Computed values

Task: estimate the DFT (r2SCAN) result for RbK2ScV2O8 in P-3m1.
Answer: quadrupole coupling size (K) 0.138 MHz, highest NQR line (K) 0.069 MHz, field gradient Vzz (Sc) -0.31 ×10²¹ V/m², field gradient's asymmetry (Sc) 0.00, quadrupole coupling size (Sc) 1.66 MHz and highest NQR line (Sc) 0.356 MHz

Q: What does DFT (r2SCAN) give for MnGa2SeS3 in P1?
A: The distance to the next valence band of its spin is 0.11 eV.

Q: What does r2SCAN+U give for Mn3MgCu2O8 in P4_332?
A: The other spins edge below the valence band top is 0.29 eV and the other spins edge above the conduction band bottom is 1.08 eV.

Q: What does DFT (r2SCAN) give for InRuLa in Pnma?
A: The volume is 23 Å³/atom.

Task: estimate the DFT (r2SCAN) result for Rh2Li3Ge in P-3m1.
Answer: volume 13 Å³/atom

Q: What does r2SCAN+U give for the (100) facet of Rb2Ni(H2P2O7)2·2H2O in P-1 (terminated by O over H)?
A: The surface energy is 0.3 J/m2.

Q: What does r2SCAN and r2SCAN+rVV10 give for SnP2O6F2 in P-3?
A: The electronic permittivity is 2.44, the ionic permittivity is 2.39, the refractive index is 1.56, the birefringence is 0.085, the reflectance below the gap is 0.048 and the electronic polarisability is 11.2 Å³ per formula unit.

Q: What does hybrid DFT (HSE06) give for Cd3MgSeTe3 in R3m (sheared by +3.6% between the [11-20] and [0001] axes)?
A: The lowest optical phonon at the zone centre (negative if imaginary) is 24.91 cm⁻¹.

Task: estimate the DFT (PBEsol) result for GaNiMg2O6 in R3 (-1% isotropic strain within the (0001) plane).
Answer: density of states within about 0.2 eV of the Fermi level 0.602 states/eV per atom, spin polarisation near the Fermi level -67.98 %, largest spin moment on one atom 0.237 μB, energy relative to the unstrained cell 2.127 meV/atom and mean in-plane stress, positive in tension -3.153 GPa

Q: What does SOGGA give for Sr2HfPtO6 in C2/m (at 20 GPa) (remark: doubtful)?
A: The hole mass (harmonic mean over directions) is 2.955 m_e.

Task: estimate the r2SCAN+rVV10 shifted to the HSE06 gap result for SmTlK2I6 in R3 (remark: 4f levels left out).
Answer: onset of direct absorption at 1 per μm 3.86 eV, calculated onset above band gap 0.11 eV, onset of direct absorption at 10 per μm 3.93 eV, direct absorption at 589 nm 0.00 per μm and efficiency of an ideal solar cell 0.5 μm thick by direct absorption 0.1 %

Q: What does r2SCAN with HSE06 band edges give for arsenic incorporated on the germanium sublattice in alpha-PbO2-type germanium(IV) oxide (remark: further charges may be stable)?
A: The unpaired electrons (charge +1) is 0.00 and the unpaired electrons (charge 0) is 1.

Q: What does r2SCAN+rVV10 with HSE06 band edges give for a sulfur monovacancy in AgLaBaSe2S in Cmcm (growth conditions giving the lowest defect formation energy) (remark: further charges may be stable)?
A: The formation energy with Fermi level at valence band top (charge +2) is 0.65 eV, the formation energy with Fermi level at valence band top (charge +1) is 1.60 eV and the formation energy with Fermi level at valence band top (charge 0) is 2.54 eV.

Q: What does PBEsol+DMFT give for AgCoLa2 in P2_1/m?
A: The largest lasting moment of a d shell in the paramagnet is 0.145 μB, the largest instantaneous moment of a d shell is 1.446 μB and the mass enhancement of the quasiparticles is 1.134.

Q: What does hybrid DFT (HSE06) give for a selenium-on-cadmium antisite defect in ordered Cd0.5Zn0.5Se in P3m1?
A: The transition level above valence band (+2/+1) is 0.29 eV, the transition level below conduction band (+2/+1) is 1.47 eV, the transition level above valence band (+1/0) is 0.53 eV, the transition level below conduction band (+1/0) is 1.23 eV, the transition level above valence band (0/-2) is 1.48 eV and the transition level below conduction band (0/-2) is 0.28 eV.

Task: estimate the DFT (r2SCAN) result for BaCaSn in P4/nmm (at 300 K).
Answer: frequency below which heat is carried (50%) 47 cm-1 and frequency below which heat is carried (90%) 161 cm-1